Calculated properties

[r2SCAN+rVV10] C2HK5N4 (P4/ncc): unit cell volume (Z = 4) = 880.8 Å³
[r2SCAN+rVV10] HgBe4Se5 (P21): cell volume (Z = 4) = 757.6 Å³
[HSE06+D3(BJ)] Nb2MoSe6 (C2/m): unit cell volume = 363.7 Å³, number of formula units Z = 2
[PET-OMat-S (machine-learned potential)] GeTa4C4Sn (I-4): conventional cell volume (20 atoms) = 329.0 Å³
[r2SCAN] Th3Hf(CN2)2N4 (C2): unit-cell volume (28 atoms) = 389.8 Å³
[r2SCAN] Th2Pa2O9 (P-3m1): conventional cell volume (13 atoms) = 183.2 Å³
[PBE+D3(BJ)] Ag5CuGe2 (Pm): cell volume V (8 atoms) = 130.7 Å³, volume per atom = 16.34 Å³
[r2SCAN] ZrFe4Si2 (Pnnm): volume of the unit cell = 188.0 Å³, number of atoms in the cell = 14
[PBEsol] ordered In0.625Ga0.125Al0.25As (Pm): volume of the unit cell = 416.9 Å³, number of atoms in the cell = 16, volume per atom = 26.06 Å³
[r2SCAN] Lu5GaTe4 (I4/m): unit cell volume (Z = 2) = 540.6 Å³
[r2SCAN] Co3In2O8 (C2/m): cell volume V = 269.9 Å³, number of formula units Z = 2, volume per atom = 10.38 Å³
[PET-OMAD-S (machine-learned potential)] Pb3C2Ge (P3m1): unit-cell volume (6 atoms) = 132.9 Å³
[Stillinger-Weber (force field)] ordered HgS0.8Se0.2 (R3m): cell volume (hexagonal axes) = 770.7 Å³, number of atoms in the cell = 30
[PBEsol] Pd2Ni4ZnCd5 (I4/mmm): unit-cell volume = 350.8 Å³, number of formula units Z = 2, volume per atom = 14.62 Å³
[PBE] Ca4LaCo5 (P21/m): unit-cell volume (20 atoms) = 451.0 Å³, volume per atom = 22.55 Å³
[HSE06] KN3 (R-3m): cell volume V (hexagonal axes) = 250.7 Å³, number of atoms in the cell = 12
[PBEsol] Hf2ZrAu3Ag3Zn3 (Imm2): conventional cell volume = 409.8 Å³, number of formula units Z = 2, volume per atom = 17.07 Å³
[r2SCAN+rVV10] SrAl2Cl8 (I41/acd): volume of the conventional unit cell (Z = 8) = 2595 Å³, volume per atom = 29.49 Å³
[r2SCAN] Pt8GeSi2 (C2/m): unit-cell volume = 356.4 Å³, number of formula units Z = 2
[r2SCAN+rVV10] Ba2PoO4 (I4/mmm): unit-cell volume (14 atoms) = 260.7 Å³
[r2SCAN+U] Cu3SiO4 (I-42m): volume of the conventional unit cell = 177.1 Å³, number of atoms in the cell = 16
[r2SCAN] Y4ZnSeS2 (P2/m): cell volume (8 atoms) = 182.6 Å³
[MACE-MPA-0 (machine-learned potential)] CdIn2SiN4 (I-42m): unit-cell volume = 223.2 Å³, number of atoms in the cell = 16, volume per atom = 13.95 Å³
[PBEsol] Ti2MoNi (P4/mmm): volume of the conventional unit cell (Z = 1) = 56.97 Å³